DFT results

| crystal | space group | system | functional | remark | highest Γ-point phonon frequency [cm-1] |
|---|---|---|---|---|---|
| Zn4HgSe4Te | Imm2 | - | GGA-PBEsol | without LO-TO splitting | 225 |
| AuSrSeF | P4/nmm | - | GGA-PBEsol | without LO-TO splitting | 279 |
| RuNi3Nb8 | C2/m | biaxially strained by -2% in the (001) plane | r²SCAN | without LO-TO splitting | 266 |
| In3AlN4 | P-43m | at the lattice parameters of ScIn3N4 | GFN1-xTB (tight binding) | without LO-TO splitting | 697 |
| SnAgLu2 | Fm-3m | - | rev-vdW-DF2 | without LO-TO splitting | 134 |
| HgCdMg2Se4 | Pm | - | GGA-PBEsol | without LO-TO splitting | 294 |
| Hg5Mg2Te7 | R-3m | - | PET-OMat-S (machine-learned potential) | without LO-TO splitting | 221 |
| Ba3P2O2Se6 | P-3m1 | - | MACE-MPA-0 (machine-learned potential) | without LO-TO splitting | 1005 |
| BaBeSbH | P3m1 | on the lattice of SrBeSbH | AM05 | without LO-TO splitting | 1500 |
| AlFeCrHf | F-43m | - | r²SCAN | without LO-TO splitting | 318 |
| VAg3S3Se | R3m | - | LDA+U | without LO-TO splitting | 401 |
| Zn2Mg3Se5 | I-4m2 | +3% [110] uniaxial strain | r²SCAN | without LO-TO splitting | 339 |
| Re2U | Fd-3m | - | PET-OMat-S (machine-learned potential) | without LO-TO splitting | 261 |
| In4Cu2SbPSe4 | C222 | - | GGA-PBEsol | without LO-TO splitting | 306 |
| MgSeO4 | Cmcm | - | r²SCAN | without LO-TO splitting | 969 |
| TaRhCu2 | I4/mmm | - | GGA-PBEsol | without LO-TO splitting | 238 |
| SrGe2Te3 | P-3m1 | - | GGA-PBEsol | without LO-TO splitting | 164 |
| Al2In2P3As | R3m | biaxially strained by +3% in the (0001) plane | GGA-PBEsol | without LO-TO splitting | 424 |
| SnGe5Si2 | Cmm2 | biaxially strained by +3% in the (001) plane | r²SCAN | without LO-TO splitting | 370 |
| Ti2N2S | Cmc2_1 | +2% [001] uniaxial strain | GGA-PBEsol | without LO-TO splitting | 774 |
| TaAgF6 | P-31c | - | r²SCAN | without LO-TO splitting | 686 |
| PbAlP | R3m | - | GGA-PBEsol | without LO-TO splitting | 457 |
| LuCsO2 | P6_3/mmc | - | GGA-PBEsol | without LO-TO splitting | 476 |
| Pt2HfSi2 | I4/mmm | - | r²SCAN | without LO-TO splitting | 559 |